Computed values

r²SCAN gives B₂Co₄Fe₅ [I4₁/amd, No. 141] a shear modulus of elasticity of 135 GPa and an elastic modulus of 333 GPa. r²SCAN predicts that CoAlO3 [R3c] has a shear modulus of elasticity of 166 GPa and an elastic modulus of 411 GPa. r²SCAN predicts that Al₃Ga₈In₃ [Immm, No. 71] has a shear modulus of elasticity of 13.0 GPa, an elastic modulus of 36.2 GPa, a Poisson coefficient of 0.39, a theoretical density of 5.96 g cm⁻³ and a bulk modulus of 56.9 GPa. r²SCAN predicts that Ca₂FeO₄ [Cmce, No. 64] has a shear modulus of elasticity of 71 GPa and an elastic modulus of 181 GPa. r2SCAN+rVV10 gives CoMnTe₂ [P4̄m2, No. 115] a shear modulus of elasticity of 16.2 GPa, an elastic modulus of 38.5 GPa, a Poisson coefficient of 0.19, a theoretical density of 6.04 g cm⁻³, a bulk modulus of 20.0 GPa and a universal elastic anisotropy index of 0.43. r²SCAN predicts that Cu₆NiRhSr₂ [R3̄, No. 148] has a shear modulus of elasticity of 28.4 GPa, an elastic modulus of 76.9 GPa, a Poisson coefficient of 0.35, a theoretical density of 6.77 g cm⁻³, a bulk modulus of 87.1 GPa and a universal elastic anisotropy index of 1.3. r2SCAN+rVV10 predicts that C₁₈H₂₀N₂O₄S₂ [P1̄, No. 2] has a shear modulus of elasticity of 8.1 GPa, an elastic modulus of 20.8 GPa, a Poisson coefficient of 0.28, a theoretical density of 1.52 g cm⁻³, a bulk modulus of 12.8 GPa and a universal elastic anisotropy index of 5.6. r²SCAN gives AuGa₃Ti₁₂ [Pmmm, No. 47] a shear modulus of elasticity of 75.9 GPa, an elastic modulus of 189 GPa, a Poisson coefficient of 0.24, a theoretical density of 6.26 g cm⁻³, a bulk modulus of 122 GPa and a universal elastic anisotropy index of 0.04. r²SCAN predicts that HfPd₂Y [P4/mmm, No. 123] has a shear modulus of elasticity of 31.6 GPa, an elastic modulus of 87.0 GPa, a Poisson coefficient of 0.38, a theoretical density of 9.99 g cm⁻³, a bulk modulus of 118 GPa and a universal elastic anisotropy index of 0.15. r2SCAN+U+rVV10 predicts that Y2Mo2O7 [I41/a] has a shear modulus of elasticity of 93 GPa and an elastic modulus of 241 GPa. r²SCAN gives La₄Mg₇Si₆ [C2/m, No. 12] a shear modulus of elasticity of 46.9 GPa, an elastic modulus of 113 GPa, a Poisson coefficient of 0.20, a theoretical density of 3.73 g cm⁻³, a bulk modulus of 62.7 GPa and a universal elastic anisotropy index of 0.18. r²SCAN gives Ca₃Pt₄Sr [P4/mmm, No. 123] a shear modulus of elasticity of 23.7 GPa, an elastic modulus of 64.1 GPa, a Poisson coefficient of 0.35, a theoretical density of 9.43 g cm⁻³, a bulk modulus of 73.7 GPa and a universal elastic anisotropy index of 0.90. r2SCAN+rVV10 gives C₁₃H₇Cl₃O₂ [P1̄, No. 2] a shear modulus of elasticity of 4.2 GPa, an elastic modulus of 11.0 GPa, a Poisson coefficient of 0.32, a theoretical density of 1.66 g cm⁻³, a bulk modulus of 9.1 GPa and a universal elastic anisotropy index of 4.4. r2SCAN+rVV10 gives In₂La₅Te₂ [Cmce, No. 64] a shear modulus of elasticity of 20.6 GPa, an elastic modulus of 54.4 GPa, a Poisson coefficient of 0.32, a theoretical density of 6.56 g cm⁻³, a bulk modulus of 49.4 GPa and a universal elastic anisotropy index of 0.83. r²SCAN predicts that CuSSb [Pnma, No. 62] has a shear modulus of elasticity of 27 GPa and an elastic modulus of 70 GPa. r²SCAN predicts that Ca₂Ge₃Pt₇Sc [I4̄m2, No. 119] has a shear modulus of elasticity of 45.3 GPa, an elastic modulus of 123 GPa, a Poisson coefficient of 0.35, a theoretical density of 12 g cm⁻³, a bulk modulus of 140 GPa and a universal elastic anisotropy index of 0.24.